First-principles data

PET-OMat-S (machine-learned potential) gives cubic Cs2KTiF6 (space group #225) a volume of the conventional unit cell (40 atoms) of 791.6 Å³.